Ag₈In₃LuSm₄ (space group Pm3̄m, no. 221); r2SCAN; mass density 9.23 g/cc; electronic density of states at the Fermi level N(EF) 0.549 per eV per atom
Ta₅₉Nb₂₃Al₁₈ metallic glass; r2SCAN (remark: a learned potential made the glass; some cells are partly ordered); ρ 12.3 g/cc
a-Si₀.₇₉Mg₀.₂₁O₁.₃₉N₀.₂₇; r2SCAN+rVV10 (remark: a learned potential made the glass); ρ 2.58 g/cc
eta-carbide Al₂CNiTi₃; r2SCAN; mass density 4.80 g/cc; ΔE vs. competing phases -49 meV/atom; cohesion energy 5.53 eV atom⁻¹; electronic density of states at the Fermi level N(EF) 0.81 per eV per atom
FeGa₃Ni₈ (space group Immm, no. 71); r2SCAN; mass density 9.04 g/cc; ΔE vs. competing phases 24 meV/atom; cohesion energy 4.46 eV atom⁻¹; electronic density of states at the Fermi level N(EF) 0.48 per eV per atom
ordered CaHf₀.₀₆₂₅Zr₀.₉₃₇₅O₃ (space group P1̄, no. 2); r2SCAN0; mass density 4.82 g/cc; ΔE vs. competing phases 0 meV/atom
BF₃MgO₃Si (space group R3, no. 146); r2SCAN+rVV10; mass density 3.50 g/cc; ΔE vs. competing phases 83 meV/atom; cohesion energy 5.86 eV atom⁻¹
Mn₂U (space group Cmcm, no. 63); r2SCAN; mass density 13.84 g/cc; average nearest-neighbour interatomic distance 2.388 angstrom; lattice parameter a 4.974 angstrom; length of lattice vector b 7.559 angstrom; lattice parameter c 8.882 angstrom; average distance from the Mn site to the atoms in its nearest-neighbour shell 2.618 angstrom [measured: Mn2U (C15, Fd-3m): density = 12.57 g/cm³]
ordered Sr₁.₅Ca₁.₅Ag₂Zn (space group C2/m, no. 12); r2SCAN; mass density 4.814 g/cc; average nearest-neighbour interatomic distance 3.269 angstrom; lattice parameter a 10.67 angstrom; length of lattice vector b 7.567 angstrom; lattice parameter c 8.523 angstrom; conventional-cell β 108.7 degrees
HgPb₂SnTe₄ (space group P2/m, no. 10); r2SCAN; mass density 7.939 g/cc; average nearest-neighbour interatomic distance 3.155 angstrom; lattice parameter a 7.813 angstrom; length of lattice vector b 4.509 angstrom; lattice parameter c 7.860 angstrom; conventional-cell β 110.0 degrees
amorphous Ta50Bi30Al12Nb8 oxide; r2SCAN+rVV10 (remark: a learned potential made the glass); ρ 7.31 g/cc
ordered In₀.₅Ga₂.₅N₂ (space group C2/m, no. 12); r2SCAN; mass density 6.26 g/cc; ΔE vs. competing phases 45 meV/atom; cohesion energy 4.05 eV atom⁻¹; electronic density of states at the Fermi level N(EF) 0.09 per eV per atom
BHfIr₆Zr (space group F4̄3m, no. 216), under biaxial strain of -1.5% in the (001) plane; r2SCAN; mass density 18.48 g/cc; average nearest-neighbour interatomic distance 2.232 angstrom; minimum first-shell distance around Hf 2.810 angstrom; maximum distance from Hf to its first-shell neighbors 2.849 angstrom; lattice strain Δd/d0 of the (001) planes 1.188 %
As₂OsP₂ (space group P2₁/c, no. 14); r2SCAN+rVV10; mass density 7.86 g/cc; ΔE vs. competing phases 100 meV/atom; cohesion energy 4.63 eV atom⁻¹
AuCsKP (space group P2₁/m, no. 11); r2SCAN; mass density 5.225 g/cc; average nearest-neighbour interatomic distance 2.941 angstrom; lattice parameter a 6.231 angstrom; length of lattice vector b 6.411 angstrom; lattice parameter c 6.738 angstrom; conventional-cell β 109.2 degrees
GdLa₃O (space group Pm3̄m, no. 221); r2SCAN+rVV10; mass density 7.08 g/cc; ΔE vs. competing phases -1 meV/atom; cohesion energy 5.23 eV atom⁻¹; electronic density of states at the Fermi level N(EF) 0.78 per eV per atom
ordered Al₀.₂₅In₀.₇₅Sb₀.₂₅As₀.₇₅ (space group Pm, no. 6); r2SCAN; mass density 5.229 g/cc; average nearest-neighbour interatomic distance 2.587 angstrom; lattice parameter a 7.078 angstrom; length of lattice vector b 4.308 angstrom; lattice parameter c 7.477 angstrom; conventional-cell β 90.04 degrees
AuHfIn (space group P6̄2m, no. 189); r2SCAN; mass density 13.43 g/cc; ΔE vs. competing phases 126 meV/atom; cohesion energy 4.46 eV atom⁻¹; electronic density of states at the Fermi level N(EF) 0.30 per eV per atom
CaTlO6I (space group P312); r2SCAN; mass density 6.107 g/cc; average nearest-neighbour interatomic distance 1.988 angstrom; lattice parameter a 5.474 angstrom; lattice parameter c 4.896 angstrom; Ca-site bond length averaged over the 6 nearest neighbours 2.410 angstrom
strontium magnesium tetrafluoride (space group I4₁/a, no. 88); PBEsol; mass density 3.710 g/cc; average nearest-neighbour interatomic distance 1.999 angstrom; lattice parameter a 5.418 angstrom; lattice parameter c 11.46 angstrom; Mg-site bond length averaged over the 4 nearest neighbours 1.906 angstrom [measured: SrMgF4 (Cmcm): density = 3.9 g/cm³ (X-ray density, X-ray powder diffraction)]
PdXe₃₅ (space group P6̄m2, no. 187); rev-vdW-DF2; mass density 3.71 g/cc; ΔE vs. competing phases 103 meV/atom
In₂LaNi₂ (space group P4/nmm, no. 129); r2SCAN; mass density 7.85 g/cc; ΔE vs. competing phases 78 meV/atom; cohesion energy 3.98 eV atom⁻¹; electronic density of states at the Fermi level N(EF) 0.76 per eV per atom
AgCu₂O₄ (space group C2/m, no. 12); r2SCANh; mass density 6.14 g/cc; ΔE vs. competing phases 158 meV/atom
CrNbO₇Y (space group P1̄, no. 2), ISPIN = 1; r2SCAN+rVV10; mass density 4.45 g/cc; cohesion energy 6.25 eV atom⁻¹
dilanthanum triselenide (space group R3̄c, no. 167); HSE06; mass density 5.112 g/cc; average nearest-neighbour interatomic distance 2.980 angstrom; lattice parameter a 7.620 angstrom; lattice parameter c 19.95 angstrom; Se-site bond length averaged over the 4 nearest neighbours 3.014 angstrom [measured: La2Se3 (I-43d): density = 6.32 g/cm³]
CuO₄V (space group P1̄, no. 2); r2SCAN+U; mass density 4.84 g/cc; ΔE vs. competing phases 99 meV/atom
AlCs₂₄O₂₄Pr₇ (space group Cm, no. 8); r2SCAN0; mass density 4.94 g/cc; ΔE vs. competing phases 70 meV/atom
Zr₅₂Ti₂₁Pd₁₉W₈ metallic glass; r2SCAN (remark: a learned potential made the glass); ρ 7.786 g/cc; mean coordination number (MCN) 12.467; mean bond length 3.048 angstrom; formation energy -0.133 eV atom⁻¹
amorphous As40Te50Se10; r2SCAN+rVV10 (remark: a learned potential made the glass); ρ 5.26 g/cc
BaSrZn4Bi4 (space group Pmmn), 2 + 2 superlattice; r2SCAN; mass density 7.878 g/cc; average nearest-neighbour interatomic distance 2.870 angstrom; lattice parameter a 4.972 angstrom; length of lattice vector b 10.91 angstrom; lattice parameter c 10.27 angstrom; average distance from Ba to its 16 nearest neighbors 3.754 angstrom
olivine-type Mg₂S₄Si (space group Pnma, no. 62); r2SCAN; mass density 2.43 g/cc; ΔE vs. competing phases -44 meV/atom; cohesion energy 4.17 eV atom⁻¹
xifengite (Fe₅Si₃); r2SCAN; mass density 6.61 g/cc; ΔE vs. competing phases 6 meV/atom; cohesion energy 4.91 eV atom⁻¹; electronic density of states at the Fermi level N(EF) 0.55 per eV per atom [measured: density = 6.474 g/cm³ (X-ray)]